Computed values

Li6CrF12 (R-3) by r²SCAN -> electrons per atom (filled shells, Cr 3d) 3.6, band centre from the valence band top (filled shells, Cr 3d) -5.47 eV, electrons per atom (filled shells, F 2p) 5.6, band centre from the valence band top (filled shells, F 2p) -2.04 eV
Y2Au8Ga (Immm) by r²SCAN -> electrons per atom (filled shells, Y 4d) 2.2, band centre from the Fermi level (filled shells, Y 4d) -3.22 eV, electrons per atom (filled shells, Au 5d) 9.7, band centre from the Fermi level (filled shells, Au 5d) -4.72 eV, electrons per atom (filled shells, Ga 4s) 1.4, band centre from the Fermi level (filled shells, Ga 4s) -7.07 eV
LaCu2Sn2 (I4/mmm) by r²SCAN -> electrons per atom (filled shells, Sn 5s) 1.4, band centre from the Fermi level (filled shells, Sn 5s) -7.84 eV, electrons per atom (filled shells, Sn 5p) 3.1, band centre from the Fermi level (filled shells, Sn 5p) -2.91 eV
monoclinic K₂Pb₂US₆ (C2/m) by r²SCAN+rVV10 -> electrons per atom (filled shells, K 3p) 6.0, band centre from the valence band top (filled shells, K 3p) -13.08 eV, electrons per atom (filled shells, Pb 6s) 1.9, band centre from the valence band top (filled shells, Pb 6s) -6.25 eV, electrons per atom (filled shells, Pb 6p) 1.5, electrons per atom (filled shells, U 6d) 2.9
orthorhombic LaRhSi (Pnma) by r²SCAN -> electrons per atom (filled shells, La 5d) 2.4, band centre from the Fermi level (filled shells, La 5d) -2.67 eV, electrons per atom (filled shells, La 4f) 0.2, band centre from the Fermi level (filled shells, La 4f) -2.04 eV, electrons per atom (filled shells, Rh 4d) 8.3, band centre from the Fermi level (filled shells, Rh 4d) -2.94 eV
monoclinic Rb₈ThMo₆O₂₄ (C2/c) by r²SCAN -> electrons per atom (filled shells, Rb 4p) 6.0, band centre from the valence band top (filled shells, Rb 4p) -8.06 eV, electrons per atom (filled shells, Th 6d) 1.3, band centre from the valence band top (filled shells, Th 6d) -2.78 eV, electrons per atom (filled shells, Th 5f) 0.6, band centre from the valence band top (filled shells, Th 5f) -1.63 eV
YFe5Ga7 (Imm2) by r²SCAN -> electrons per atom (filled shells, Ga 4p) 2.3, band centre from the Fermi level (filled shells, Ga 4p) -3.89 eV
hexagonal V₄AuGaC₂ (P6̄m2) by r²SCAN -> electrons per atom (filled shells, Ga 4p) 2.3, band centre from the Fermi level (filled shells, Ga 4p) -3.49 eV, electrons per atom (filled shells, C 2p) 3.3, band centre from the Fermi level (filled shells, C 2p) -4.68 eV